Computed values

At the r²SCAN level, cubic Ba2RhPdZn6 (space group Fm-3m, #225) shows an intensity reflection coefficient at 450 nm of 52 %, an intensity reflection coefficient at 550 nm of 38 %, an intensity reflection coefficient at 633 nm of 35 % and an intensity reflection coefficient at 650 nm of 35 %.

According to r²SCAN, ThPtGa (space group P-62m) has an intensity reflection coefficient at 450 nm of 51 %, an intensity reflection coefficient at 550 nm of 55 %, an intensity reflection coefficient at 633 nm of 58 % and an intensity reflection coefficient at 650 nm of 59 %.

At the r²SCAN level, orthorhombic HfNb2Ge (space group Cmcm, #63) shows an intensity reflection coefficient at 450 nm of 50 %, an intensity reflection coefficient at 550 nm of 56 %, an intensity reflection coefficient at 633 nm of 59 % and an intensity reflection coefficient at 650 nm of 59 %.

According to r²SCAN, CoIr3 (space group P4/mmm) has an intensity reflection coefficient at 450 nm of 73 %, an intensity reflection coefficient at 550 nm of 74 %, an intensity reflection coefficient at 633 nm of 75 % and an intensity reflection coefficient at 650 nm of 75 %.